Simulation summary

Cu2CdGeSe2S2 (space group C2); r2SCAN (remark: signs depend on the cell's orientation); piezoelectric strain coefficient (d34): -3.5 pC/N; piezoelectric strain coefficient (d36): -3.3 pC/N
Ba2NbF8 (space group Cm); r2SCAN and HSE06 (remark: signs depend on the cell's orientation); piezoelectric strain coefficient (d31): 1.2 pC/N; piezoelectric strain coefficient (d32): 3.2 pC/N; piezoelectric strain coefficient (d33): -3.1 pC/N; piezoelectric strain coefficient (d35): 1.1 pC/N
AgMg2InS4 (space group Cm); r2SCAN (remark: signs depend on the cell's orientation); piezoelectric strain coefficient (d31): 8.7 pC/N; piezoelectric strain coefficient (d32): -2.3 pC/N; piezoelectric strain coefficient (d33): -4.1 pC/N; piezoelectric strain coefficient (d35): 3.1 pC/N